formula, symmetry, theory, result
Hf2AlO, P63/mmc, GAM, volume of the unit cell (Z = 2) 123.8 Å³
Li2BaAs2, I4/mmm, LDA, unit cell volume (Z = 2) 206.4 Å³; volume per atom 20.64 Å³
CeRu4P12, Im-3, LDA, volume of the conventional unit cell (34 atoms) 506.7 Å³; volume per atom 14.90 Å³
SrYCoO4, Aem2, r2SCAN+U, unit cell volume (Z = 4) 333.5 Å³; volume per atom 11.91 Å³
TaSiC2, P63mc, PBEsol, cell volume V (8 atoms) 97.60 Å³
In3GaPAs3, R3m, GFN1-xTB (tight binding), conventional cell volume (hexagonal axes) 628.8 Å³; number of formula units Z 3
AgIn4, C2/m, PET-OMat-S (machine-learned potential), volume of the unit cell 252.2 Å³; number of formula units Z 2
ordered Cd0.75Hg0.25Se0.25S0.75, Pm, PET-MAD-S 1.6+D3(BJ) (machine-learned potential), unit cell volume (8 atoms) 207.9 Å³; volume per atom 25.99 Å³